Calculated properties

CaGeO3 (space group I41/a), O vacancy, site 16f at 0.07 0.33 0.03 by r2SCAN with HSE06 band edges (remark: further charges may be stable) => emission width at 300 K (hole capture at charge 0) 0.66 eV
CN2Ti6 (space group No. 136) by r2SCAN => volume 13 Å³/atom
cadmium germanium nitride (space group No. 33) by DD-RSH-CAM with spin-orbit coupling => calculated excess of the least direct gap over the band gap by DD-RSH-CAM 0.00 eV
non-crystalline Al–Ca–B–O–N (29.8 at.% Al, 8.7 at.% Ca, 7.3 at.% B, 33.6 at.% O and 20.6 at.% N) by r2SCAN+rVV10 (remark: a learned potential made the glass) => electronic dielectric constant 3.29, static dielectric constant 10.0